Computed values

formula & space group & case & functional & remark & result \\
\hline
Nb$_{13}$Au$_3$ & Amm2 & neutral v$_\text{Au}$ defect (next to 3 Au and 11 Nb), 32-atom host supercell, Nb-rich regime & r2SCAN+SOC & doubtful: it includes the strain energy of another functional's geometry & formation energy 2.24 eV \\
YbRh$_6$As$_4$ & P$\bar{6}$m2 & - & DFT (r2SCAN) & - & percent change of axes for 1 percent of volume (a) 0.31; percent change of axes for 1 percent of volume (c) 0.37 \\
K4OsO4 & I4/m & - & DFT (r2SCAN) & - & mean Bader basin volume (K) 19.3 Å³; mean Bader basin volume (Os) 21.7 Å³; mean Bader basin volume (O) 16.0 Å³ \\
C$_4$H$_6$N$_6$S$_3$ & C2/c & - & rVV10 & - & volume 11.7 Å³/atom \\
In4As3P & Pmm2 & Mg on In's site, site 1b at 0 0.5 0.02, in the growth that favours it most & r2SCAN+rVV10 with HSE06 band edges & - & formation energy with Fermi level in mid gap 0.63 eV \\
Ta$_3$Te$_2$Se$_4$ & P$\bar{6}$m2 & - & r2SCAN+rVV10 & - & resistivity times mean free path along worst axis 246 ×10⁻¹⁶ Ω m²; spin polarisation of current -11 % \\
Zr$_2$RuAl$_3$ & R$\bar{3}$m & - & DFT (r2SCAN) & - & interband ε2 (3 eV) 12; interband ε2 (5 eV) 8.8 \\
In$_2$Ga$_4$AsN$_3$Sb$_2$ & P1 & - & DFT (r2SCAN) & - & mean distance from N to its 4 nearest neighbours 2.117 Å \\
Au$_2$SiTe$_4$ & I$\bar{4}$2m & - & r2SCAN+rVV10 & metallic, and in good metals electrons carry most of the heat & bulk over shear modulus 3.81; longitudinal sound speed 2.66 km/s; transverse sound speed 1.17 km/s; mean sound speed 1.32 km/s; Debye temperature 128 K; minimum lattice thermal conductivity 0.29 W/(m K) \\
LuP3O9 & Cc & - & DFT (r2SCAN) & - & elastic constant (C44) 35.5 GPa; elastic constant (C55) 29.9 GPa; elastic constant (C66) 41.8 GPa; elastic constant (C15) -17.9 GPa; elastic constant (C25) -3.4 GPa; elastic constant (C35) -3.4 GPa \\
Ag$_2$AlIO$_6$ & Fm$\bar{3}$m & - & r2SCAN+rVV10 & - & density 7.15 g/cm³; energy above competing phases 175 meV/atom; cohesive energy 3.77 eV/atom \\
CsUMoO6 & Imma & - & r2SCAN+U & - & formation energy -2.58 eV/atom \\
Sr2AlNbO6 & Fm-3m & - & B1WC & - & volume 11.5 Å³/atom \\
V$_{12}$RhGe$_3$ & Pmmm & - & DFT (r2SCAN) & - & states at the Fermi level per eV per atom of its element (V 3d) 1.14; states at the Fermi level per eV per atom of its element (Rh 4d) 0.36; states at the Fermi level per eV per atom of its element (Ge 4s) 0.015; states at the Fermi level per eV per atom of its element (Ge 4p) 0.14 \\
Fe$_3$Al$_2$ & R$\bar{3}$m & - & DFT (r2SCAN) & - & largest atomic moment 2.34 μB; magnetisation 1.09 T; size of the spin polarisation at Fermi level 22 %; lead of parallel spins over the best other order 4 meV per magnetic atom \\
Li$_6$NpO$_6$ & R$\bar{3}$m & - & r2SCAN+U & - & field gradient Vzz (Li) 0.147 ×10²¹ V/m²; field gradient's asymmetry (Li) 0.04; quadrupole coupling size (Li) 0.142 MHz; highest NQR line (Li) 0.071 MHz; field gradient Vzz (O) 2.39 ×10²¹ V/m²; field gradient's asymmetry (O) 0.35 \\
BaPtZnIn & R3m & uniaxial strain ε = +1.5% along [0001] & PET-OMAD-S (machine-learned potential) & - & volume 26.0 Å³/atom \\
Fe3RhIr & Cmcm & - & hybrid DFT (HSE06) & - & calculated band gap 0.00 eV \\
AgSeH & Aem2 & - & r2SCAN+rVV10 shifted to the HSE06 gap & - & calculated onset above band gap 0.67 eV; onset of direct absorption at 10 per μm 2.94 eV; direct absorption at 589 nm 0.00 per μm; efficiency of an ideal solar cell 0.5 μm thick by direct absorption 9.5 % \\
C$_{14}$H$_{28}$CuN$_2$O$_{12}$S$_2$ & P$\bar{1}$ & - & r2SCAN+rVV10 & - & energy above hull 133 meV/atom; cohesive energy 4.43 eV/atom; density 1.69 g/cm³ \\
Y$_2$Sc$_4$Au$_3$C$_3$ & C2/c & - & DFT (r2SCAN) & - & states at Fermi level with spin-orbit coupling 0.61 per eV per atom \\
crystalline Ru$_3$Rh on a-ZrO$_2$, with 2 interfacial O atoms per nm² & - & - & DFT (r2SCAN) & a learned potential made the glass; this method failed its lab check & effective work function 4.899 eV \\
Sr$_2$Pd$_4$InGa$_3$ & P$\bar{4}$m2 & - & DFT (r2SCAN) & - & shear modulus 20.2 GPa; Young's modulus 56.0 GPa; Poisson ratio 0.39; density 7.40 g/cm³; hydrostatic bulk modulus 83.9 GPa; universal anisotropy index 0.90 \\
MgAg$_6$Zn$_6$ & Immm & - & DFT (r2SCAN) & - & field gradient Vzz (Mg) 0.74 ×10²¹ V/m²; field gradient's asymmetry (Mg) 0.33; quadrupole coupling size (Mg) 3.57 MHz; highest NQR line (Mg) 1.05 MHz \\
Zr$_4$TaAl$_3$ & I4/mcm & - & DFT (r2SCAN) & - & calculated band gap with spin-orbit coupling 0.00 eV \\
Y$_2$Co$_3$Ge & P6$_3$/mmc & - & DFT (r2SCAN) & - & interband ε2 (3 eV) 14; interband ε2 (5 eV) 8.5 \\
KCe$_2$InBr$_8$ & P2/m & - & r2SCAN+U & - & magnetic moment 0.00 μB/atom \\
Li$_2$PtO$_2$ & Immm & - & DFT (r2SCAN) & - & lattice thermal conductivity in its best direction at 300 K by the Boltzmann equation in r2SCAN 26.48 W/(m K) \\
Ca3Co3(AsO4)4 & P21/c & - & r2SCAN+U shifted to the HSE06 gap & - & refractive index at long wavelengths 1.76; electronic permittivity 3.10; refractive index at 589 nm 1.79; birefringence at long wavelengths 0.023; birefringence at 589 nm 0.025; Abbe number 42 \\
Cu$_3$Ta$_7$O$_{19}$ & P6$_3$/m & - & hybrid DFT (HSE06) & - & calculated least direct gap 2.63 eV \\
Mg$_2$CrSbO$_6$ & P2$_1$/m & - & hybrid DFT (HSE06) & - & calculated least direct gap 3.63 eV; calculated band gap with spin-orbit coupling 3.63 eV \\
KTlCdF$_4$ & I4mm & - & DFT (r2SCAN) & - & calculated band gap 4.33 eV \\